[r²SCAN+rVV10 with HSE06 band edges] CsK2Sb (space group Fm-3m), Fe on K's site: number of unpaired electrons in the +1 charge state = 4, number of unpaired electrons in the -1 charge state = 4